Calculated properties

crystal, symmetry, case, functional, E_form [eV]
NaCuS, P63/mmc, "neutral Na-on-Cu antisite, 24-atom cell, from the pure elements", HSE06, 0.1
CrCoP, Pnma, "neutral Cr vacancy, Cr-rich", r²SCAN, 0.7
Cu1 Sb2 Y1, P4/nmm, "neutral copper vacancy defect (Vac_Cu), Cu-rich", r²SCAN, 0.2
K2SCl6, Fm-3m, "neutral Cl vacancy, 36-atom cell, from the pure elements", GGA-PBEsol, 1.2
Hf1 S6 Se2 Sn3, P3m1, "neutral tin interstitial (Sn_i), 36-atom cell, from the pure elements", PET-OMat-S+D3(BJ) (machine-learned potential), 0.0
C1 Se1 Ti1 Zr1, P63mc, "neutral carbon vacancy defect (Vac_C), 32-atom cell, from the pure elements", r2SCAN+SOC, 3.3
Ba3 Nb2 O9 Sr1, P63/m, "neutral oxygen vacancy defect (Vac_O), site 6h at 0.48 0.04 0.25, O-rich", r²SCAN, 5.6
As1 Cd1 In1 S1, R3m, "neutral indium vacancy defect (Vac_In), In-rich", r2SCAN+rVV10, 4.0
RbCaCl3, R3c, "neutral Rb vacancy, 30-atom cell, from the pure elements", GGA-PBEsol, 5.4
Pd27 Sn26 Ti25, R3, "neutral tin vacancy defect (Vac_Sn), Sn-rich", r²SCAN, 2.5
O8 Ti3 Zn2, C2/m, "neutral oxygen vacancy defect (Vac_O), site 4i at 0.39 0 0.27, O-rich", r²SCAN, 5.2
Ga2 Pt1 Rh3, P2/m, "neutral rhodium antisite on the gallium site (Rh_Ga), 24-atom cell, from the pure elements", GGA-PBEsol, 1.9